Simulation summary

Within r²SCAN, Cs5TlF6 (cesium thallium fluoride) (C2/m) is found to have a conventional cell volume (Z = 2) of 627.6 Å³ and a volume per atom of 26.15 Å³.
Within r²SCAN, Ba4Ir6O19 (barium iridium oxide) (I23) is found to have a conventional cell volume of 839.8 Å³ and a number of formula units Z of 2.
Within r2SCAN+rVV10, ordered CsI0.75Cl0.25 (Pmmm) is found to have a conventional cell volume (8 atoms) of 350.9 Å³.
Dy2B4C (Immm) was studied in r²SCAN, where its conventional cell volume (14 atoms) equals 162.1 Å³.
Within r²SCAN, PrNiIn intermetallic (P-62m) is found to have a conventional cell volume (9 atoms) of 195.8 Å³.
La3TaS7 (lanthanum tantalum sulfide) (Cmcm) was studied in HSE, where its conventional cell volume (Z = 4) equals 1062 Å³ and its volume per atom equals 24.15 Å³.
L12 Ni3Sn was studied in MS-B86bl, where its conventional cell volume equals 50.14 Å³, its number of formula units Z equals 1 and its volume per atom equals 12.54 Å³.
Within GGA-PBEsol, As4Te3 (R-3m) is found to have a conventional cell volume (hexagonal axes) of 522.7 Å³ and a number of atoms in the cell of 21.
MgAu3Zn2 (Cmmm) was studied in r²SCAN, where its conventional cell volume (24 atoms) equals 388.6 Å³.
Within GGA-PBEsol, Sc2BN3 (P63mc) is found to have a conventional cell volume of 139.7 Å³, a number of formula units Z of 2 and a volume per atom of 11.64 Å³.
Cd6Se5S (P31m) was studied in PBEsol+D3, where its conventional cell volume (Z = 1) equals 323.7 Å³.
Rb4InBr5 (I4) was studied in r2SCAN+rVV10, where its conventional cell volume equals 779.0 Å³ and its number of formula units Z equals 2.
Within AM05, CaRhO6Br (P312) is found to have a conventional cell volume of 112.1 Å³, a number of formula units Z of 1 and a volume per atom of 12.45 Å³.
Nb4SiC2P (P-6m2) was studied in PET-OMAD-S (machine-learned potential), where its conventional cell volume equals 108.4 Å³ and its number of formula units Z equals 1.
K2AsTe3 (P21/c) was studied in r2SCAN+rVV10, where its conventional cell volume equals 901.9 Å³ and its number of formula units Z equals 4.
Within r2SCAN+rVV10, Sr3Yb2As3 (strontium ytterbium arsenide) (P63/mcm) is found to have a conventional cell volume of 451.4 Å³, a number of atoms in the cell of 16 and a volume per atom of 28.21 Å³.
LaBiO2I2 (P4mm) was studied in r2SCAN+rVV10, where its conventional cell volume (Z = 1) equals 152.8 Å³.
Ta8Nb2CrMo (I4/mmm) was studied in SevenNet-0 (machine-learned potential), where its conventional cell volume equals 421.7 Å³ and its number of atoms in the cell equals 24.
Within GGA-PBEsol, Hf5Al (P-62m) is found to have a conventional cell volume (Z = 1) of 123.0 Å³.
Within optB86b-vdW, B2 PdAl (Pm-3m) is found to have a conventional cell volume (Z = 1) of 28.62 Å³.
Within GGA-PBEsol, CaLaPt4In2 intermetallic (P-6m2) is found to have a conventional cell volume of 164.7 Å³, a number of formula units Z of 1 and a volume per atom of 20.59 Å³.
NbMo3As6 (niobium molybdenum arsenide) (Cm) was studied in GGA-PBEsol, where its conventional cell volume equals 344.0 Å³, its number of formula units Z equals 2 and its volume per atom equals 17.20 Å³.
Within r2SCAN+SOC, SrCu2In5 intermetallic (C2/m) is found to have a conventional cell volume of 366.6 Å³, a number of formula units Z of 2 and a volume per atom of 22.91 Å³.
Sr2PbZr3F18 (strontium lead zirconium fluoride) (Immm) was studied in GGA-PBEsol, where its conventional cell volume equals 1043 Å³ and its number of formula units Z equals 2.
BeHgMg2S4 (R3m) was studied in B3LYP, where its conventional cell volume (hexagonal axes, 24 atoms) equals 527.7 Å³.
Within MACE-MPA-0 (machine-learned potential), HgIn4As4Te (R3m) is found to have a conventional cell volume (hexagonal axes) of 933.5 Å³, a number of formula units Z of 3 and a volume per atom of 31.12 Å³.
Ba2GeAl (R3m) was studied in GGA-PBEsol, where its conventional cell volume (hexagonal axes) equals 444.6 Å³, its number of formula units Z equals 3 and its volume per atom equals 37.05 Å³.
V2TiWS8 (vanadium titanium tungsten sulfide) (Pmm2) was studied in HSE06+D3(BJ), where its conventional cell volume (12 atoms) equals 201.0 Å³.
NdScSb (neodymium scandium antimonide) (I4/mmm) was studied in r²SCAN, where its conventional cell volume (12 atoms) equals 339.8 Å³.
magnesium manganite (Imma) was studied in r2SCAN+U, where its conventional cell volume (28 atoms) equals 297.6 Å³.
Mg2Hg2SeTe3 (Fmm2) was studied in GGA-PBE, where its conventional cell volume equals 1090 Å³ and its number of formula units Z equals 4.
Within r²SCAN, K3Mo4O12 (Im-3m) is found to have a conventional cell volume (Z = 2) of 469.3 Å³.